Task: estimate the PET-OMat-S (machine-learned potential) result for Al$_2$In$_2$AsSb$_3$ (C2).
Answer: volume 31.3 Å³/atom

Task: estimate the DFT (PBEsol) result for V2CoNi2Si4 (I4mm).
Answer: volume 13.1 Å³/atom